Calculated properties

Crystal	Space group	Method	Result
TiTaNbRh	F-43m	LDA	cell volume 246.2 Å³; number of atoms in the cell 16
LiYCoF6	P42nm	r²SCAN+U	cell volume (18 atoms) 228.8 Å³
Pd2CoNiSn8	I4/mmm	PET-OMat-S (machine-learned potential)	cell volume (Z = 2) 528.1 Å³
SnGe3O8	Immm	PBEsol	cell volume 243.2 Å³; number of formula units Z 2; volume per atom 10.13 Å³
Mg3HgO4	Pmmm	SevenNet-0 (machine-learned potential)	cell volume 89.85 Å³; number of atoms in the cell 8
AgCuCdSnS4	I-4	r2SCAN	cell volume 364.5 Å³; number of atoms in the cell 16
chalcopyrite MgSnAs2	-	r²SCAN+rVV10	cell volume 437.1 Å³; number of formula units Z 4
GeSiS3O	P1	PBE	cell volume (Z = 1) 133.0 Å³
TiMnGa2	Cmmm	PBEsol	cell volume 224.7 Å³; number of formula units Z 4
α-strontium metasilicate	C2/c	AM05	cell volume (60 atoms) 897.6 Å³
CsLu7Se11	Cmce	optB86b-vdW	cell volume (Z = 8) 4271 Å³; volume per atom 28.10 Å³
Hg2Zn4Se3Te3	P3m1	r²SCAN+rVV10	cell volume (Z = 1) 327.8 Å³
Hf2Ir2Zn	P4/mbm	PBEsol	cell volume (10 atoms) 176.0 Å³
TiV3Sn2Ge2	P3m1	PBEsol	cell volume 138.5 Å³; number of atoms in the cell 8
Fe2CoPt2Ni	P4mm	r2SCAN	cell volume 77.58 Å³; number of formula units Z 1
L12 CrCo3	-	MACE-MPA-0 (machine-learned potential)	cell volume (Z = 1) 43.82 Å³